DFT results

Sr5Ir4As4Br2F4 [#139] was studied in r2SCAN, where its heat of formation equals -2.12 eV atom⁻¹.
Within r2SCAN+U, Cr2SiO4 [#70] is found to have a heat of formation of -2.38 eV atom⁻¹.
Within SG4, TiTaGe2 [#47] is found to have a heat of formation of -0.40 eV atom⁻¹.
When AsI3 (R-3) is measured, the formation enthalpy is -58.2 kJ/mol (D0_5, trigonal, 298 K). AsI3 [#148] was studied in revPBE (remark: it relaxed far from the starting structure), where its heat of formation equals -0.22 eV atom⁻¹.
Measurements on MgCu2 (Fd-3m) find a formation enthalpy of -35.1 kJ/mol (cubic, 298 K). cubic Laves phase MgCu2 was studied in optB86b-vdW, where its heat of formation equals -0.14 eV atom⁻¹.
ordered Mo0.75W0.25O3 [#8] was studied in vdW-DF-cx (remark: doubtful: it includes the strain energy of another functional's geometry), where its heat of formation equals -2.17 eV atom⁻¹.
Within r2SCAN, ZnSnSi2O6 [#15] is found to have a heat of formation of -2.35 eV atom⁻¹.
Within r2SCAN, Al3SiP2ON7 [#6] is found to have a heat of formation of -1.31 eV atom⁻¹.
Zr2VSi2 [#127] was studied in PBEsol, where its heat of formation equals -0.83 eV atom⁻¹.
C22H20CoN6O10 [#2] was studied in r2SCAN+rVV10, where its heat of formation equals -0.41 eV atom⁻¹.
SnTe3 [#123] was studied in MS-PBEl, where its heat of formation equals -0.09 eV atom⁻¹.
Within r2SCAN, ordered MgSi0.5Ge0.5Bi2 [#82] is found to have a heat of formation of 0.07 eV atom⁻¹.